NiPS4 (space group C2/m) by r²SCAN+rVV10 → elastic constant (C44) 59.5 GPa, elastic constant (C55) 36.8 GPa, elastic constant (C66) 19.3 GPa, elastic constant (C15) -11.7 GPa, elastic constant (C25) -14.1 GPa, elastic constant (C35) -55.6 GPa
Ti6CO2N3 (space group C2/m) by r2SCAN → elastic constant (C44) 187 GPa, elastic constant (C55) 178 GPa, elastic constant (C66) 152 GPa, elastic constant (C15) -21.8 GPa, elastic constant (C25) 22.0 GPa, elastic constant (C35) 0.1 GPa
SrPdPt2O6 (space group Cmmm) by r2SCAN → elastic constant (C11) 366 GPa, elastic constant (C12) 174 GPa, elastic constant (C13) 100 GPa, elastic constant (C22) 303 GPa, elastic constant (C23) 129 GPa, elastic constant (C33) 291 GPa
Li15Ge4 (space group I-43d) by r2SCAN → elastic constant (C11) 46.2 GPa, elastic constant (C12) 20.8 GPa, elastic constant (C44) 27.9 GPa
Mo2RhIr (space group Pmm2) by r2SCAN → elastic constant (C44) 127 GPa, elastic constant (C55) 138 GPa, elastic constant (C66) 162 GPa
ScNiPd (space group C2/m) by r2SCAN → elastic constant (C46) -5.3 GPa
Y2IrSi2 (space group C2/m) by r2SCAN → elastic constant (C46) 1.0 GPa
C2H8AgN2O4Re (space group P-1) by r²SCAN+rVV10 → elastic constant (C24) -2.1 GPa, elastic constant (C25) 1.9 GPa, elastic constant (C26) 3.5 GPa, elastic constant (C34) -6.3 GPa, elastic constant (C35) -0.6 GPa, elastic constant (C36) 1.5 GPa
Ca3LaIr (space group C2/m) by r2SCAN → elastic constant (C11) 55.4 GPa, elastic constant (C12) 14.3 GPa, elastic constant (C13) 21.0 GPa, elastic constant (C22) 47.8 GPa, elastic constant (C23) 17.2 GPa, elastic constant (C33) 48.3 GPa
Ta12WO33 (space group C2) by r2SCAN → elastic constant (C46) 2.2 GPa
BaCoRuO5 (space group P-1) by r²SCAN+U → elastic constant (C44) 57.9 GPa, elastic constant (C55) 72.0 GPa, elastic constant (C66) 65.4 GPa, elastic constant (C14) -13.1 GPa, elastic constant (C15) 42.5 GPa, elastic constant (C16) -27.6 GPa
Sc4GaGeC2 (space group P-6m2) by r2SCAN → elastic constant (C11) 205 GPa, elastic constant (C12) 60.5 GPa, elastic constant (C13) 38.6 GPa, elastic constant (C33) 221 GPa, elastic constant (C44) 58.5 GPa